Calculated properties

r2SCAN predicts that TaNb2RuN4 (P3m1) has a near-Fermi-level density of states (DOS, window half-width ≈ 0.2 eV) of 0.478 states/eV per atom.